## SrO in Pm-3m
r²SCAN results
conventional cell volume: 30.09 Å³
number of atoms in the cell: 2
volume per atom: 15.05 Å³

## CdO (cadmium monoxide) in Fm-3m
PET-MAD-S 1.6 (machine-learned potential) results
conventional cell volume: 104.1 Å³
number of formula units Z: 4

## α-moly disilicide in I4/mmm
r²SCAN results
unit cell volume: 80.16 Å³
number of atoms in the cell: 6

## Y3ScAl8 in R3m
r²SCAN results
volume of the conventional unit cell (hexagonal axes): 707.8 Å³
number of formula units Z: 3

## CdHgSeTe in Pmm2
PW91 results
volume of the conventional unit cell: 132.3 Å³
number of formula units Z: 1

## ScZr4C4O in I4/mmm
r²SCAN results
cell volume V (20 atoms): 255.4 Å³

## C18H12Br4 in P-1
r²SCAN+D3(BJ) results
unit cell volume (34 atoms): 429.6 Å³

## α-gallium mononitride
r²SCAN results
unit cell volume: 45.49 Å³
number of atoms in the cell: 4

## CsNaLi2Se2 in P4mm
mBEEF results
unit-cell volume: 160.1 Å³
number of formula units Z: 1
volume per atom: 26.68 Å³

## Sr3P4 in Fdd2
PET-MAD-S 1.6+D3(BJ) (machine-learned potential) results
unit cell volume: 1428 Å³
number of atoms in the cell: 56

## Mg2SeTe in R-3m
PBEsol results
cell volume V (hexagonal axes, 12 atoms): 275.3 Å³

## Tc3Ru in Pm-3m
r²SCAN results
volume of the conventional unit cell: 56.28 Å³
number of atoms in the cell: 4
volume per atom: 14.07 Å³

## Cd2GeO4 (cadmium orthogermanate) in I4/mmm
HSE06 results
cell volume: 159.9 Å³
number of formula units Z: 2

## Na2LaSbTe3S in Pm
HSE06 results
cell volume V: 251.4 Å³
number of formula units Z: 1

## Mn2SeTe in Pmmn
r²SCAN results
remark: not the ground state
unit-cell volume: 183.1 Å³
number of formula units Z: 2

## LiNiO2 (lithium nickel dioxide) in P21/c
r²SCAN+U results
cell volume V: 67.04 Å³
number of atoms in the cell: 8
volume per atom: 8.380 Å³

## Sc6Ti2O13 in Cm
r²SCAN results
cell volume V: 533.0 Å³
number of formula units Z: 2
volume per atom: 12.69 Å³

## wurtzite magnesium selenide
PBEsol results
unit cell volume (4 atoms): 104.6 Å³

## RuFe in Pm-3m
PBE results
unit cell volume (Z = 1): 25.95 Å³
volume per atom: 12.97 Å³

## PtZn8 in I4/mmm
r²SCAN results
volume of the conventional unit cell: 251.7 Å³
number of formula units Z: 2
volume per atom: 13.98 Å³

## Ba2Ga3Ge in Pmm2
r²SCAN+rVV10 results
unit cell volume (18 atoms): 501.5 Å³
volume per atom: 27.86 Å³

## In7GaAl2P6As4 in C2
HSE06 results
cell volume: 999.8 Å³
number of formula units Z: 2
volume per atom: 24.99 Å³

## Ti3Al (trititanium aluminide) in I4/mmm
HISS results
conventional cell volume: 132.0 Å³
number of atoms in the cell: 8
volume per atom: 16.50 Å³

## ZnSiO3 in R-3c
MACE-MPA-0 (machine-learned potential) results
unit cell volume (hexagonal axes, 30 atoms): 260.9 Å³